Calculations on orthorhombic K$_{2}$Au$_{2}$ZrTe$_{4}$ (C222) with PBEsol yield a conventional cell volume (Z = 2) of 566.2 Å³.